We ran DFT-LDA on RbLiBr2 in R-3m and found that its min. optical phonon freq. at Γ (imag. as negative) is 77.36 cm⁻¹, its ε$_∞$ (isotropic average) is 3.206, its zero-frequency electronic refractive index (directional average) is 1.791 and its birefringence Δn (n$_e$ − n$_o$) is 0.028.

We ran r²SCAN+rVV10 on the BeSe(110)/CuInSe$_2$(101) interface and found that its interfacial work of separation is 0.268 J m-2, its shortest interatomic distance across the interface is 2.28 Å and its interfacial dipole is 0.0592 eV.

When LuMn2B6 in Immm is calculated with SevenNet-l3i5 (machine-learned potential), the min. optical phonon freq. at Γ (imag. as negative) is 102.6 cm⁻¹.

We ran GGA-PBEsol on Ag$_2$Au$_5$V in I4/mmm and found that its volume per atom is 16.6 Å^3/atom.

When the (22-1) surface of Ca4NiAu3 in Cm (no spin) is calculated with r2SCAN meta-GGA, the γ$_{surf}$ is 0.72 J m-2.

When TaNiNdCaO$_6$(001) surface in P2$_1$ is calculated with HSE06, as a correction to r²SCAN+U (remark: from the mean of two faces 1.2 eV apart; about 1.3 eV more on a face of like energy; 4f levels left out), the E$_{vac}$ − E$_C$ (HSE06) is 0.87 eV and the surface HSE06 ionisation potential (IP) is 6.10 eV.

We ran r2SCAN meta-GGA on Ga$_3$Zr in I4/mmm and found that its CIE 1976 lightness is 79, its CIELAB a* is -2, its b* (CIELAB color) is -4 and its C* value in CIELAB color space is 4.

When Pd$_5$Pt$_2$Fe$_2$Mn in P4mm (-1.6% biaxial strain in the (001) plane) is calculated with GGA-PBEsol, the volume per atom is 13.9 Å^3/atom.

When Ni$_2$Sb$_3$ in R-3c is calculated with r2SCAN meta-GGA, the volume per atom is 19.7 Å^3/atom.

We ran band alignment in G0W0 (on r²SCAN's bands) on Cs$_3$Te$_2$S(11-1) surface in C2/m and found that its E$_{vac}$ − E$_{VBM}$ at the G0W0 level is 4.71 eV and its EA (G0W0, most stable surface) is 2.23 eV.

We ran GGA-PBEsol on Ga$_4$P$_3$Bi in P-43m and found that its calculated bandgap energy is 0.00 eV.

When Co$_4$FeMn$_5$ in P4/mmm is calculated with r2SCAN meta-GGA, the CIE 1976 lightness is 75, the CIELAB a* is 1, the b* (CIELAB color) is -4 and the C* value in CIELAB color space is 5.

We ran HSE06+D3 on AuAsS in P21/m and found that its calculated E$_g$ (direct) is 0.93 eV, its mass density is 7.88 g/cm^3 and its energy relative to the most stable decomposition products is 119 meV atom⁻¹.

When Pb$_3$BeS$_4$ in I-42m is calculated with GGA-PBEsol (remark: without LO-TO splitting), the maximum zone-center phonon frequency (no LO-TO splitting) is 430 cm⁻¹.

We ran the study of a defect (r²SCAN, against HSE06's band edges) on Pd on Ga's site in GaTaO4 in Pnc2 and found that its mid-gap defect formation energy in the most favourable chemical-potential limit is 1.27 eV.

When C9H6DyN3O7 in P-1 is calculated with r²SCAN+rVV10, the hole effective mass along a direction 22° from [101] is 4.5 mₑ, the hole effective mass along a direction 12° from [110] is 15 mₑ and the hole effective mass along a direction 16° from [1−1−1] is 38 mₑ.